At the r2SCAN level, ScNi2In (Fm-3m) shows an energy given off on taking up solid Al of 1.11 eV per Al atom and a mass that the first step takes up as Al of 9.7 %.